Calculated properties

Mn<sub>4</sub>FeC<sub>2</sub> in #5 / DFT (r2SCAN) / Fe atomic magnetic moment μ(Fe): 2.41 μ_B
LaFe5Ga7 in Imm2 / DFT (r2SCAN) / La atomic magnetic moment μ(La): -0.09 μ_B
Na<sub>2</sub>CrVN<sub>4</sub> in #82 / DFT (r2SCAN) / Cr atomic magnetic moment μ(Cr): 0.75 μ_B / V atomic magnetic moment μ(V): 0.28 μ_B / N atomic magnetic moment μ(N): -0.07 μ_B
CsCuOsBr<sub>6</sub> in #149 / r2SCAN+rVV10 / Cu atomic magnetic moment μ(Cu): 0.32 μ_B / Os atomic magnetic moment μ(Os): 0.94 μ_B / Br atomic magnetic moment μ(Br): 0.06 μ_B